Computed values

- Mn2CrO5 (P2/c): r²SCAN+U cell volume per atom 10 A^3/atom
- ordered LaNiAs0.5P0.5 (P-6m2): r2SCAN meta-GGA (ρλ)_max (worst transport axis) 58.0 ×10⁻¹⁶ Ω m²